MgMnPt₂ (P4/mmm) was studied in r2SCAN, where its resistivity × MFP, worst axis equals 18.8 ×10⁻¹⁶ Ω m². Within r2SCAN, Ba2Pd4ZnSn3 (P-4m2) is found to have a resistivity × MFP, worst axis of 32.0 ×10⁻¹⁶ Ω m².